First-principles data

Within r2SCAN meta-GGA, Y₆Ag₅Sb (Immm) is found to have a C_abs/V of a small sphere in water (400–700 nm) of 23 μm²/μm³ and a C_abs/V of a small sphere in water (700–1350 nm) of 8.0 μm²/μm³.
Ti₄Ni₂C (Fd3̄m) was studied in r2SCAN meta-GGA, where its C_abs/V of a small sphere in water (400–700 nm) equals 9.7 μm²/μm³ and its C_abs/V of a small sphere in water (700–1350 nm) equals 5.8 μm²/μm³.
Within r²SCAN+rVV10, SbTeSe3 (P21/m) is found to have a C_abs/V of a small sphere in water (400–700 nm) of 7.6 μm²/μm³ and a C_abs/V of a small sphere in water (700–1350 nm) of 3.6 μm²/μm³.
Within r2SCAN meta-GGA, PdPtIn (P21/m) is found to have a C_abs/V of a small sphere in water (400–700 nm) of 23 μm²/μm³ and a C_abs/V of a small sphere in water (700–1350 nm) of 5.7 μm²/μm³.
Within r2SCAN meta-GGA, CaCoGa₄ (Pmma) is found to have a C_abs/V of a small sphere in water (400–700 nm) of 11 μm²/μm³ and a C_abs/V of a small sphere in water (700–1350 nm) of 3.3 μm²/μm³.
RuI₂Br (Amm2) was studied in r²SCAN+rVV10, where its C_abs/V of a small sphere in water (400–700 nm) equals 13 μm²/μm³ and its C_abs/V of a small sphere in water (700–1350 nm) equals 1.7 μm²/μm³.
La₆As₃P₂Se (C2/m) was studied in r²SCAN+rVV10, where its C_abs/V of a small sphere in water (400–700 nm) equals 9.9 μm²/μm³ and its C_abs/V of a small sphere in water (700–1350 nm) equals 2.7 μm²/μm³.
SrPd₃As₂ (C2/m) was studied in r2SCAN meta-GGA, where its C_abs/V of a small sphere in water (400–700 nm) equals 25 μm²/μm³ and its C_abs/V of a small sphere in water (700–1350 nm) equals 6.9 μm²/μm³.
BaLaMg₂Ru (P4/mmm) was studied in r2SCAN meta-GGA, where its C_abs/V of a small sphere in water (400–700 nm) equals 23 μm²/μm³ and its C_abs/V of a small sphere in water (700–1350 nm) equals 12 μm²/μm³.
Within r2SCAN meta-GGA, Sc₂Ni₃Ge (R3̄m) is found to have a C_abs/V of a small sphere in water (400–700 nm) of 19 μm²/μm³ and a C_abs/V of a small sphere in water (700–1350 nm) of 4.8 μm²/μm³.
RhPd₂Cu₉ (P4/mmm) was studied in r2SCAN meta-GGA, where its C_abs/V of a small sphere in water (400–700 nm) equals 18 μm²/μm³ and its C_abs/V of a small sphere in water (700–1350 nm) equals 4.9 μm²/μm³.
Within r2SCAN meta-GGA, Sc₆SiAs₂Te₃ (C2/m) is found to have a C_abs/V of a small sphere in water (400–700 nm) of 13 μm²/μm³ and a C_abs/V of a small sphere in water (700–1350 nm) of 6.1 μm²/μm³.
Mg₂PdSn (Pmmn) was studied in r2SCAN meta-GGA, where its C_abs/V of a small sphere in water (400–700 nm) equals 13 μm²/μm³ and its C_abs/V of a small sphere in water (700–1350 nm) equals 3.6 μm²/μm³.
Within r2SCAN meta-GGA, Mg₅Au₄Ge (P4/mmm) is found to have a C_abs/V of a small sphere in water (400–700 nm) of 9.3 μm²/μm³ and a C_abs/V of a small sphere in water (700–1350 nm) of 1.5 μm²/μm³.
Pd5PtAg6 (Immm) was studied in r2SCAN meta-GGA, where its C_abs/V of a small sphere in water (400–700 nm) equals 22 μm²/μm³ and its C_abs/V of a small sphere in water (700–1350 nm) equals 5.5 μm²/μm³.
MgPt₇Si₂ (I4/mmm) was studied in r2SCAN meta-GGA, where its C_abs/V of a small sphere in water (400–700 nm) equals 14 μm²/μm³ and its C_abs/V of a small sphere in water (700–1350 nm) equals 3.8 μm²/μm³.